1. ScTi₃S₆ in No. 2: DFT (r2SCAN) ΔEf -1.75 eV atom⁻¹
2. Cr₈MgGa in No. 2: DFT (PBEsol) ΔEf 0.16 eV atom⁻¹